First-principles data

## RbMnCl₃ [P6₃/mmc, hexagonal]
r²SCAN+U results
volume of the conventional unit cell: 272.1 Å³
number of formula units Z: 2

## K2BiSbF12 [Cmmm]
PBE+D3(BJ) results
volume of the conventional unit cell: 573.5 Å³
number of formula units Z: 2

## AgBiP₂Se₆ [R-3, rhombohedral]
BEEF-vdW results
volume of the conventional unit cell (hexagonal axes): 1747 Å³
number of atoms in the cell: 60

## C₃Te₈ [P-1, triclinic]
HSE06+D3 results
volume of the conventional unit cell: 677.5 Å³
number of formula units Z: 2

## huntite-type YGa3(BO3)4 [R32]
r²SCAN+rVV10 results
volume of the conventional unit cell (hexagonal axes): 572.4 Å³
number of atoms in the cell: 60

## Y4Ag [I4/mmm]
DFT (PBEsol) results
volume of the conventional unit cell: 278.3 Å³
number of formula units Z: 2

## Cs₃As₅O₉ [P31m, trigonal]
DFT (r2SCAN) results
volume of the conventional unit cell: 385.6 Å³
number of atoms in the cell: 17
volume per atom: 22.68 Å³

## CoGe2 [P-62m]
PET-OMat-S (machine-learned potential) results
volume of the conventional unit cell (Z = 3): 130.1 Å³